Calculated properties

Crystal	Space group	Functional	E_form [eV atom⁻¹]
barium orthovanadate	R-3m	rVV10	-3.10